Simulation summary

r²SCAN+rVV10 gives Rh$_3$NiSe$_8$ (space group C2/m) a states at the Fermi level per eV per atom of its element (Ni 3d) of 0.18, a states at the Fermi level per eV per atom of its element (Rh 4d) of 0.44 and a states at the Fermi level per eV per atom of its element (Se 4p) of 0.48.
r2SCAN predicts that Mg$_3$CaO$_4$ (space group Cmmm) has a shear modulus of 108 GPa, a Young's modulus of 262 GPa, a Poisson ratio of 0.21, a density of 3.51 g/cm³, a hydrostatic bulk modulus of 149 GPa and a universal anisotropy index of 0.10.
r2SCAN gives Sr2Au2Al (space group Fdd2) an interband ε2 (3 eV) of 4.0 and an interband ε2 (5 eV) of 4.3.
r2SCAN gives NdHo3S6 (space group P21/m) (at 600 K) a median free path (heat carriers) of 18 nm, a median speed (heat carriers) of 2.2 km/s and a median lifetime (heat carriers) of 8.2 ps.